Calculated properties

With r2SCAN, we obtain for ZnCr4Se8 [No. 216] a magnetisation of 0.42 T and a spin polarisation at Fermi level of 61 %.